First-principles data

BaRh2Sb2 (P4/nmm) by DFT (r2SCAN) -> Im ε_inter at ħω = 0.5 eV 51, Im ε_inter at ħω = 0.75 eV 39, Im ε_inter at ħω = 1 eV 27, Im ε_inter at ħω = 1.25 eV 27, Im ε_inter at ħω = 1.5 eV 12, Im ε_inter at ħω = 2 eV 10
Al2Ti (Cmmm, orthorhombic) by DFT (r2SCAN) -> Im ε_inter at ħω = 0.5 eV 59, Im ε_inter at ħω = 0.75 eV 49, Im ε_inter at ħω = 1 eV 33, Im ε_inter at ħω = 1.25 eV 24, Im ε_inter at ħω = 1.5 eV 23, Im ε_inter at ħω = 2 eV 23
Rh3Ru2Sr2B4 (Fmmm, orthorhombic) by DFT (r2SCAN) -> Im ε_inter at ħω = 3 eV 10, Im ε_inter at ħω = 5 eV 7.4
In4ZnAg3La2 (P-4m2, tetragonal) by DFT (r2SCAN) -> Im ε_inter at ħω = 3 eV 12, Im ε_inter at ħω = 5 eV 5.3
MoWNb14 (Cmmm, orthorhombic) by DFT (r2SCAN) -> Im ε_inter at ħω = 0.5 eV 104, Im ε_inter at ħω = 0.75 eV 31, Im ε_inter at ħω = 1 eV 17, Im ε_inter at ħω = 1.25 eV 16, Im ε_inter at ħω = 1.5 eV 18, Im ε_inter at ħω = 2 eV 22
EuGe2-type CaSi2 (P-3m1, trigonal) by DFT (r2SCAN) -> Im ε_inter at ħω = 3 eV 13, Im ε_inter at ħω = 5 eV 8.4
TaBi2YO8 (Cmmm, orthorhombic) by DFT (r2SCAN) -> Im ε_inter at ħω = 0.5 eV 15, Im ε_inter at ħω = 0.75 eV 5.8, Im ε_inter at ħω = 1 eV 1.4, Im ε_inter at ħω = 1.25 eV 0.39, Im ε_inter at ħω = 1.5 eV 0.08, Im ε_inter at ħω = 2 eV 0.17
SrAu2Ge (Cmcm) by DFT (r2SCAN) -> Im ε_inter at ħω = 0.5 eV 24, Im ε_inter at ħω = 0.75 eV 35, Im ε_inter at ħω = 1 eV 32, Im ε_inter at ħω = 1.25 eV 31, Im ε_inter at ħω = 1.5 eV 19, Im ε_inter at ħω = 2 eV 17
Cu2Ni3 (R-3m, rhombohedral) by DFT (r2SCAN) -> Im ε_inter at ħω = 3 eV 9.6, Im ε_inter at ħω = 5 eV 3.9
BiSn2In3 (P21/m, monoclinic) by DFT (r2SCAN) -> Im ε_inter at ħω = 0.5 eV 164, Im ε_inter at ħω = 0.75 eV 80, Im ε_inter at ħω = 1 eV 68, Im ε_inter at ħω = 1.25 eV 53, Im ε_inter at ħω = 1.5 eV 40, Im ε_inter at ħω = 2 eV 27
AlZnPd2Sr (I-4m2, tetragonal) by DFT (r2SCAN) -> Im ε_inter at ħω = 3 eV 6.6, Im ε_inter at ħω = 5 eV 3.3
Gd3N2S (P-3m1) by DFT (r2SCAN) -> Im ε_inter at ħω = 3 eV 4.2, Im ε_inter at ħω = 5 eV 5.5
AgPt4Eu (F-43m, cubic) by DFT (r2SCAN) -> Im ε_inter at ħω = 3 eV 12, Im ε_inter at ħω = 5 eV 6.1
Rh2MgYSi2 (P-3m1, trigonal) by DFT (r2SCAN) -> Im ε_inter at ħω = 0.5 eV 26, Im ε_inter at ħω = 0.75 eV 32, Im ε_inter at ħω = 1 eV 18, Im ε_inter at ħω = 1.25 eV 11, Im ε_inter at ħω = 1.5 eV 14, Im ε_inter at ħω = 2 eV 13
FeTi6S2 (P-62m, hexagonal) by DFT (r2SCAN) -> Im ε_inter at ħω = 0.5 eV 62, Im ε_inter at ħω = 0.75 eV 54, Im ε_inter at ħω = 1 eV 42, Im ε_inter at ħω = 1.25 eV 35, Im ε_inter at ħω = 1.5 eV 33, Im ε_inter at ħω = 2 eV 26
Bi3Pt2Sr2 (C2/m, monoclinic) by r²SCAN+rVV10 -> Im ε_inter at ħω = 3 eV 11, Im ε_inter at ħω = 5 eV 6.9